Mg$_2$CdZn$_2$Se$_5$ (#44) | an optimally tuned hybrid (PBE-based, with a spin-orbit correction) | theoretical band gap indirectness (E$_{dir}$ − E$_g$) from the optimally tuned hybrid 0.00 eV
Ge5TeSe4 (C2/m) | HSE06+SOC | undoped σ/τ along the least conducting axis at room temperature 0.0025 ×10¹⁸ per Ω m s | undoped σ/τ along the least conducting axis at 600 K 0.21 ×10¹⁸ per Ω m s | undoped σ/τ along the least conducting axis at 900 K 1.3 ×10¹⁸ per Ω m s
SrNiBi$_2$ (#12) | r2SCAN+rVV10 | formation enthalpy -0.5 eV per atom
Ca2AgAl (P4/mmm) | DFT (r2SCAN) | interband contribution to ε$_2$ at 3 eV 7.4 | interband contribution to ε$_2$ at 5 eV 3.6
LaYCuGa (#216) | DFT (r2SCAN) | unscreened plasma frequency 2.13 eV | RMS Fermi velocity 2.43 ×10⁵ m/s | ρ$_{0λ}$ product 33.8 ×10⁻¹⁶ Ω m²
CaAg$_4$ZnGa$_2$ (#166) | DFT (r2SCAN) | real relative permittivity (n² − k²) at 633 nm -14 | imaginary part of the dielectric constant at a wavelength of 633 nm 14
CuZnF$_5$ (#14) | DFT (r2SCAN) | stiffness coefficient c$_{11}$ 57.1 GPa | stiffness coefficient c$_{12}$ 47.0 GPa | stiffness coefficient c$_{13}$ 26.0 GPa | stiffness coefficient c$_{22}$ 130 GPa | stiffness coefficient c$_{23}$ 41.4 GPa | stiffness coefficient c$_{33}$ 141 GPa
CuAgZn (#44) | DFT (r2SCAN) | wavelength of the dip in reflectivity 410 nm | R$_{min}$ at the reflectivity dip 31 %
Rb$_4$RhO$_4$ (#87) | DFT (r2SCAN) | maximum spin moment within an atomic sphere 1.33 μB
C$_{10}$H$_7$N$_3$ (#2), under biaxial strain of +1.2% in the (010) plane | HSE12s | theoretical VBM–CBM gap 3.1 eV
PbCo(SeO4)2 (C2/m) | r2SCAN+U | conduction-band density-of-states effective mass 0.65 m0 | effective density of states in the conduction band at room temperature 1.3e+19 cm⁻³ | energy of the next same-spin conduction band above the lowest conduction band 0.20 eV | m$_h$* 10 m0 | m$_h$* (DOS) 13 m0 | valence band effective density of states N$_v$ at room temperature 1.2e+21 cm⁻³
CuGaSe$_2$(101) with a SrCl$_2$(110) overlayer | r2SCAN+rVV10 | separation work 0.431 J m⁻² | minimum distance across the interface d$_{min}$ 2.34 Å | interface dipole potential step ΔV -1.47 eV
Na$_2$TlInBr$_4$ (#10), ordered, space group P2/m, 62% unlike pairs | DFT (PBEsol) | cell length a 7.734 Å | cell parameter along the b axis 4.466 Å | cell parameter along the c axis 7.734 Å | density ρ 4.516 g cm⁻³ | average nearest-neighbor distance 3.149 Å
CoAu2F8 (C2/m) | r2SCAN+U+rVV10 | Co local moment 2.96 μB | Au local moment -0.04 μB
Bi$_2$Pt$_2$O$_7$ (#227), nitrogen substitutional on oxygen, Wyckoff site 48f, x = 0.42, y = 0.12, z = 0.12, chemical potentials fixed by the decomposition phases | r2SCAN with HSE06 band edges | defect formation energy at mid-gap 2.71 eV
In$_2$O$_3$(100) with a ZnO$_2$H$_2$(101) overlayer | r2SCAN+rVV10 | minimum distance across the interface d$_{min}$ 1.58 Å